Computed values

tetragonal MnPdPt4As [P4/mmm] / DFT-r2SCAN / C_abs/V of a small sphere in water (400–700 nm) 12 μm²/μm³ / C_abs/V of a small sphere in water (700–1350 nm) 3.7 μm²/μm³